DFT results

CdNpVO6 in C2/c was studied in r2SCAN+U, where its energy above hull (E_hull) equals 77 meV/atom and its mass density equals 6.41 g/cc.
Within r2SCAN meta-GGA, Cu9Au2Ge in P4/mmm is found to have a Cu 3d partial density of states at the Fermi level per eV per Cu atom of 0.11, an Au 5d partial density of states at the Fermi level per eV per Au atom of 0.084, a Ge 4s partial density of states at the Fermi level per eV per Ge atom of 0.098 and a Ge 4p partial density of states at the Fermi level per eV per Ge atom of 0.55.
orthorhombic La3InO6 in Cmc2_1, No. 36 was studied in r2SCAN meta-GGA, where its enthalpy of formation equals -3.2 eV atom⁻¹.
rhombohedral SrCaIrRh3 in R3m, No. 160 (+1% biaxial strain in the (11-20) plane) was studied in r2SCAN meta-GGA, where its V/N equals 19 Å³/atom.
Within HSE06 hybrid DFT, tetragonal SnGeO4 in I-4, No. 82 is found to have an enthalpy of formation of -1.6 eV atom⁻¹.
Within r2SCAN meta-GGA, orthorhombic RuNbO4 in Cmmm, No. 65 (remark: the magnetic order is undecided) is found to have a maximum local moment m_max of 0.74 μ_B, a magnetisation μ0M of 0.21 T, an abs(P(EF)) of 68 % and a ferromagnetic stabilization energy relative to the lowest competing magnetic order of 3 meV per magnetic atom.
tetragonal ZnSnSb2 in I-42d, No. 122 was studied in r2SCANh, where its V/N equals 31 Å³/atom.
Within r2SCAN meta-GGA, tetragonal WIr5Ga4 in P4/mmm, No. 123 is found to have an ε2^inter(0.5 eV) of 64, an ε2^inter(0.75 eV) of 57, an ε2^inter(1 eV) of 35, an ε2^inter(1.25 eV) of 25, an ε2^inter(1.5 eV) of 21 and an ε2^inter(2 eV) of 16.
Within SOGGA, HgTe in F-43m (-1.2% biaxial strain in the (001) plane) is found to have a lowest zone-centre optic mode frequency (negative when imaginary) of 113.4 cm⁻¹.
Within r2SCAN with HSE06 band edges, S on P's site in zinc-blende BP in F-43m (in the growth that favours it most) (remark: further charges may be stable) is found to have an energy of formation for net charge +1 with the electron chemical potential at the VBM of 0.22 eV and an energy of formation for net charge 0 with the electron chemical potential at the VBM of 2.13 eV.
Within HSE06 hybrid DFT, cubic Sc3Ga5O12 in Ia-3d, No. 230 is found to have a V/N of 11 Å³/atom.
monoclinic C16H10ClN3O2Zn in P2_1/m, No. 11 was studied in r2SCAN+rVV10, where its principal component of the electric field gradient at the zinc site equals -3.10 ×10²¹ V/m², its asymmetry parameter of the electric field gradient at Zn equals 0.82, its Zn NQCC (absolute value) equals 9.15 MHz, its Zn NQR frequency ν_NQR (highest line) equals 2.49 MHz, its principal component of the electric field gradient at the oxygen site equals -10.5 ×10²¹ V/m² and its asymmetry parameter of the electric field gradient at O equals 0.72.
A B vacancy defect in orthorhombic SnB4O7 in Pmn2_1, No. 31 (site 4b at 0.25 0.82 0.91, in the growth that favours it most) was studied in r2SCAN with HSE06 band edges (remark: further charges may be stable), where its formation energy with the Fermi level at midgap equals 0.85 eV.
Within r2SCAN meta-GGA, Y2RuGeSi in C2/m is found to have a single-crystal elastic constant C46 of -1.7 GPa.
Within r2SCAN+D3, a-Ge12Sb23Se20.7Si18Te26.3 (remark: a learned potential made the glass) is found to have an energy of formation of -0.046 eV atom⁻¹.
a triclinic Au2Sb3Xe2F19(010) slab in P-1, No. 2 (a half layer of F termination above Xe, from the bulk band edges) was studied in r2SCAN+rVV10, where its valence band maximum below the vacuum level equals 8.0 eV.
Within DFT (PBEsol), monoclinic ZrSi3C2Ge2 in Cm, No. 8 (at 1.5 GPa) is found to have a V/N of 15 Å³/atom.
triclinic NdBO3 in P-1, No. 2 was studied in r2SCAN meta-GGA (remark: 4f moments left out), where its total magnetic moment per atom equals 0.0 Bohr magnetons per atom.
Within DFT (PBEsol), tetragonal Ti2As3S in P4mm, No. 99 (remark: doubtful) is found to have a density of states N(E) averaged over approximately EF ± 0.2 eV of 0.326 states/eV per atom.
rhombohedral Ca4RhO6 in R-3c, No. 167 (at 600 K) was studied in r2SCAN meta-GGA, where its phononic part of the thermal conductivity for heat flow along the crystallographic a axis equals 2.1 W/mK, its κph ∥ b equals 2.1 W/mK and its lattice part of the thermal conductivity along c equals 3.2 W/mK.
orthorhombic NaCdSb in Pnma, No. 62 was studied in r2SCAN with spin–orbit coupling (remark: The undoped crystal's own electrons and holes change the coefficient by 10 μV/K or more up to 10¹⁸ per cm³ at 300 K, up to 10¹⁹ at 600 K and up to 10²⁰ at 900 K, and the second set's often at heavier doping and lower temperature too. Those values, of which some even have their sign reversed, hang on the gap, and on giving electrons and holes the same relaxation time. r2SCAN usually makes a gap too narrow. HSE06 gives these bands a gap of 0.43 eV), where its intrinsic Seebeck coefficient along the a axis at room temperature equals 513 μV/K, its intrinsic Seebeck coefficient along the a axis at 600 K equals 316 μV/K, its intrinsic Seebeck coefficient along the a axis at 900 K equals 208 μV/K, its thermopower S (undoped, b direction, 300 K) equals -400 μV/K, its thermopower S (undoped, b direction, 600 K) equals -260 μV/K and its thermopower S (undoped, b direction, 900 K) equals -202 μV/K.
Within r2SCAN+rVV10, monoclinic CsNaZn2Br6 in C2/c, No. 15 is found to have a Na NQCC (absolute value) of 1.07 MHz, a Na NQR frequency ν_NQR (highest line) of 0.567 MHz, a principal component of the electric field gradient at the zinc site of -6.44 ×10²¹ V/m², an asymmetry parameter of the electric field gradient at Zn of 0.72, a Zn NQCC (absolute value) of 19.0 MHz and a Zn NQR frequency ν_NQR (highest line) of 5.27 MHz.
Within r2SCAN+rVV10, orthorhombic Tl2O2BrCl in Pmm2, No. 25 is found to have an effective mass of electrons in the layer plane of 0.23 m_0, a me* (DOS) of 0.24 m_0, a Nc at room temperature of 3e+18 cm⁻³, a ΔE to next CB of 2.34 eV, an effective mass of holes of 2.0 m_0 and a hole mass mh along the layers of 1.4 m_0.
Within r2SCAN+rVV10, a-C0.62H0.38 (density 2.110 g/cm³) (remark: a learned potential made the glass) is found to have a Young's modulus of 197.749 GPa, a mean coordination number of 3.430, a mean bond length ⟨d⟩ of 1.473 Å, a formation energy E_f of 0.188 eV atom⁻¹ and a pressure of 13.133 GPa.